Calculated properties

r2SCAN predicts that Ca1 Ga1 Ir1 La1 (Amm2, #38) has an electronic DOS at the Fermi energy of 0.62 per eV per atom.

r2SCAN predicts that As2 La1 Pd4 (P42/mnm, #136) has an electronic DOS at the Fermi energy of 0.60 per eV per atom.

r2SCAN predicts that Al3 Cu1 Zr2 (P6/mmm, #191) has an electronic DOS at the Fermi energy of 0.41 per eV per atom.

r2SCAN predicts that Pd3 Ru1 Si4 Y2 (P-4m2, #115) has an electronic DOS at the Fermi energy of 0.37 per eV per atom.

r2SCAN gives Al2 Si4 Y3 (C2/m, #12) an electronic DOS at the Fermi energy of 0.38 per eV per atom.

r2SCAN+rVV10 gives Au1 Fe1 Te4 (C2/m, #12) an electronic DOS at the Fermi energy of 0.48 per eV per atom.

r2SCAN gives Pu2Al3Ge (R-3m) an electronic DOS at the Fermi energy of 0.77 per eV per atom.

r2SCAN predicts that Sr2Zn3Ga5 (P-4m2) has an electronic DOS at the Fermi energy of 0.35 per eV per atom.

r2SCAN predicts that Au7 Ca2 Zn12 (P-6, #174) has an electronic DOS at the Fermi energy of 0.34 per eV per atom.

r2SCAN predicts that B4 Co3 Cr3 (Amm2, #38) has an electronic DOS at the Fermi energy of 0.56 per eV per atom.

r2SCAN predicts that Ga1 Mg2 Rh1 Sr1 (P4/mmm, #123) has an electronic DOS at the Fermi energy of 0.46 per eV per atom.

r2SCAN gives As2 Ca1 Pd2 Sr1 (P-3m1, #164) an electronic DOS at the Fermi energy of 0.68 per eV per atom.

r2SCAN predicts that Ge1 Mn3 Sc2 (Ama2, #40) has an electronic DOS at the Fermi energy of 0.64 per eV per atom.

r2SCAN predicts that Ge1 Nb1 Sb1 (P4/nmm, #129) has an electronic DOS at the Fermi energy of 0.23 per eV per atom.

r2SCAN+rVV10 predicts that Se2 Ta3 Te4 (P3m1, #156) has an electronic DOS at the Fermi energy of 0.41 per eV per atom.

r2SCAN predicts that Ca3 Ir2 Zn1 (R-3c, #167) has an electronic DOS at the Fermi energy of 0.36 per eV per atom.

r2SCAN gives beta-NbH an electronic DOS at the Fermi energy of 0.25 per eV per atom.

r2SCAN gives Ga1 Ir5 Nb4 (Pmmm, #47) an electronic DOS at the Fermi energy of 0.67 per eV per atom.

r2SCAN gives Rh1 Sn2 Ti6 (P-62m, #189) an electronic DOS at the Fermi energy of 0.84 per eV per atom.

r2SCAN gives Al1 Ga3 La2 Pd4 (P-4m2, #115) an electronic DOS at the Fermi energy of 0.68 per eV per atom.

r2SCAN+rVV10 gives LiSn2SbTe4 (P2/m) an electronic DOS at the Fermi energy of 0.094 per eV per atom.

r2SCAN predicts that La2 Pd2 Zn3 (C2/m, #12) has an electronic DOS at the Fermi energy of 0.52 per eV per atom.

r2SCAN predicts that Fe3 Mg1 P4 Ru3 (P-6m2, #187) has an electronic DOS at the Fermi energy of 0.53 per eV per atom.

r2SCAN predicts that Nb5Se8 (C2/m) has an electronic DOS at the Fermi energy of 0.37 per eV per atom.

r2SCAN predicts that Ni15 Si4 Ti1 (P4/mmm, #123) has an electronic DOS at the Fermi energy of 0.48 per eV per atom.

r2SCAN predicts that Au1 Pt4 Sc5 (P4/mmm, #123) has an electronic DOS at the Fermi energy of 0.58 per eV per atom.

r2SCAN gives CeRu2Al10 (Cmcm) an electronic DOS at the Fermi energy of 0.25 per eV per atom.

r2SCAN gives Cu4 Ni1 Y5 (P4/mmm, #123) an electronic DOS at the Fermi energy of 0.63 per eV per atom.

r2SCAN+rVV10 predicts that ZnAuTe2 (I-42d) has an electronic DOS at the Fermi energy of 0.66 per eV per atom.

r2SCAN+rVV10 gives Au2 Ba1 Bi1 Sb1 (P4/nmm, #129) an electronic DOS at the Fermi energy of 0.39 per eV per atom.

r2SCAN predicts that Au3 Ge4 In1 La2 (P-4m2, #115) has an electronic DOS at the Fermi energy of 0.30 per eV per atom.

r2SCAN predicts that Ba1 Ge1 Pd2 (Cmcm, #63) has an electronic DOS at the Fermi energy of 0.41 per eV per atom.